We ran r2SCAN+rVV10 on monoclinic HfCdY₂Rb₄O₈ in C2/m, monoclinic and found that its total magnetic moment per formula unit is 0.00 Bohr magnetons.

We ran N12 on rhombohedral MnCd₃S₂Se₂ in R-3m, rhombohedral (remark: another spin order may be lower) and found that its total magnetic moment is 4.84 μB/formula unit.

We ran r2SCAN+rVV10 on trigonal W(N₃)₆ (tungsten hexaazide) in P-3, trigonal and found that its net moment per formula unit is 0.00 μB.

We ran r2SCAN+rVV10 on orthorhombic La₃Sb₂O in Pnma, orthorhombic and found that its total magnetic moment per formula unit is 0.2 μB.

We ran r2SCAN on cubic Ru₃MgSr₄O₁₂ in Im-3m, cubic and found that its total spin moment per formula unit is 0.00 μB.

When monoclinic Ti₂MnIn₂S₆ in C2/m, monoclinic is calculated with LAK, the total spin moment is 4.96 μB per formula unit.

When orthorhombic GaNiFeMn in Imm2, orthorhombic is calculated with r2SCAN (remark: another spin order may be lower), the magnetic moment is 4.13 μB/formula unit.

When orthorhombic CdAuAgLa₂ in Cmmm, orthorhombic is calculated with r2SCAN, the magnetic moment is 0.00 μB/formula unit.

When rutile vanadium dioxide is calculated with mBEEF, the net magnetic moment is 1.00 μB per formula unit.

When cubic InTi₃O in Pm-3m, cubic is calculated with LDA, the magnetic moment per formula unit is 0.00 μB.

We ran r2SCAN on orthorhombic potassium perchlorate and found that its magnetic moment per formula unit is 0.00 μB.

When orthorhombic AlLaSr₅Si₅ in Amm2, orthorhombic is calculated with r2SCAN, the net moment is 0.00 μB/formula unit.

We ran PBE on InCrO3 in Pnma (remark: not the ground state) and found that its magnetic moment per formula unit is 3.0 μB.

We ran r2SCAN on tetragonal Ru₅FeNb₂B₂ in P4/mbm, tetragonal and found that its magnetic moment per formula unit is 0.00 μB.

We ran WC on ilmenite NiTiO₃ (remark: not the ground state) and found that its total magnetic moment is 2.0 μB per formula unit.

We ran r2SCAN+U on tetragonal TaNiSr₂O₆ in I4/m, tetragonal and found that its net magnetic moment is 0.00 μB per formula unit.

When hexagonal PbHgLa in P6₃/mmc, hexagonal is calculated with r2SCAN, the total magnetic moment per formula unit is 0.00 Bohr magnetons.

We ran r2SCAN on tetragonal Al₁₀Au₅Gd₂Si₂ in I4/mmm, tetragonal and found that its total magnetic moment per formula unit is 0.00 μB.

We ran r2SCAN on orthorhombic GaNd₃O₆ in Cmc2₁, orthorhombic (remark: 4f moments left out) and found that its magnetic moment per formula unit is 0.00 μB.

When Rb2HfO3 in Cmcm is calculated with r2SCAN0, the total magnetic moment per formula unit is 0.00 μB.

We ran r2SCAN+rVV10 on monoclinic GaSr₃NaAs₂Te₂ in P2₁/c, monoclinic and found that its net moment per formula unit is 0.00 μB.

We ran r2SCAN+U+rVV10 on RbBiNiCl6 in P312 and found that its total spin moment is 2.00 μB/formula unit.

We ran r2SCAN on LiUOsO6 in P312 and found that its total magnetic moment is 0.00 μB per formula unit.

We ran PBE on cubic HgZnFe₆C₂ in Fm-3m, cubic (remark: another spin order may be lower) and found that its net magnetic moment is 8.41 μB/formula unit.

When orthorhombic VMgSiO₄ in Imma, orthorhombic is calculated with r2SCAN, the total magnetic moment is 0.00 μB per formula unit.

When rhombohedral InY₃O₆ in R-3, rhombohedral is calculated with HSE06, the magnetic moment is 0.00 μB per formula unit.

We ran r2SCAN on Na2PdH6 in P-3m1 and found that its total magnetic moment per formula unit is 0.00 μB.

We ran r2SCAN on Mn3N in Amm2 and found that its total spin moment is 0.00 μB per formula unit.

When orthorhombic AlNiMgSc in Cmc2₁, orthorhombic is calculated with r2SCAN, the total spin moment is 0.00 μB/formula unit.

When Mn3FeSb4 in P-3m1 is calculated with r2SCAN, the total magnetic moment per formula unit is 13.99 Bohr magnetons.

When LiHg3 in Fm-3m is calculated with r2SCAN, the magnetic moment is 0.00 μB per formula unit.

When orthorhombic Zn₂Cu₃O₅ in P222, orthorhombic is calculated with r2SCAN, the total magnetic moment is 0.00 μB per formula unit.